- Sc6Ru5Rh [Immm]: r²SCAN Sc 3d contribution to N(E$_F$) in states per eV per Sc atom 0.40, Ru 4d contribution to N(E$_F$) in states per eV per Ru atom 0.52, Rh 4d contribution to N(E$_F$) in states per eV per Rh atom 0.26
- CrZr$_3$S$_6$ [R$\bar{3}$, No. 148]: r²SCAN Cr 3d contribution to N(E$_F$) in states per eV per Cr atom 0.29, Zr 4d contribution to N(E$_F$) in states per eV per Zr atom 0.61, S 3p contribution to N(E$_F$) in states per eV per S atom 0.081
- In$_3$SbTe$_2$ [Immm, No. 71]: r²SCAN+rVV10 In 5s contribution to N(E$_F$) in states per eV per In atom 0.18, In 5p contribution to N(E$_F$) in states per eV per In atom 0.14, Sb 5s contribution to N(E$_F$) in states per eV per Sb atom 0.024, Sb 5p contribution to N(E$_F$) in states per eV per Sb atom 0.23, Te 5s contribution to N(E$_F$) in states per eV per Te atom 0.016, Te 5p contribution to N(E$_F$) in states per eV per Te atom 0.17
- Hf$_5$Co$_2$ [C2/c, No. 15]: r²SCAN Hf 5d contribution to N(E$_F$) in states per eV per Hf atom 0.67, Co 3d contribution to N(E$_F$) in states per eV per Co atom 0.48
- Sc2Cr4Ni3C3 [C2/c]: r²SCAN Sc 3d contribution to N(E$_F$) in states per eV per Sc atom 0.33, Cr 3d contribution to N(E$_F$) in states per eV per Cr atom 0.92, Ni 3d contribution to N(E$_F$) in states per eV per Ni atom 0.68, C 2p contribution to N(E$_F$) in states per eV per C atom 0.093
- Eu$_3$Pd$_2$Sn$_2$ [Pbcm, No. 57]: r²SCAN Eu 5d contribution to N(E$_F$) in states per eV per Eu atom 0.43, Eu 4f contribution to N(E$_F$) in states per eV per Eu atom 0.68, Pd 4d contribution to N(E$_F$) in states per eV per Pd atom 0.26, Sn 5s contribution to N(E$_F$) in states per eV per Sn atom 0.021, Sn 5p contribution to N(E$_F$) in states per eV per Sn atom 0.60
- Cu3AsSeS3 [Cm]: r²SCAN Cu 3d contribution to N(E$_F$) in states per eV per Cu atom 0.082, As 4s contribution to N(E$_F$) in states per eV per As atom 0.036, As 4p contribution to N(E$_F$) in states per eV per As atom 0.006, Se 4p contribution to N(E$_F$) in states per eV per Se atom 0.10, S 3p contribution to N(E$_F$) in states per eV per S atom 0.089
- Li7Sn3 [P21/m]: r²SCAN Sn 5s contribution to N(E$_F$) in states per eV per Sn atom 0.025, Sn 5p contribution to N(E$_F$) in states per eV per Sn atom 0.43